With the study of adsorption in HSE06+D4 (starting from r2SCAN's structures), we obtain for a NaBaAgSiO4(110) slab in P212121, no. 19 an E_ads of CO (HSE06+D4) of -0.42 eV.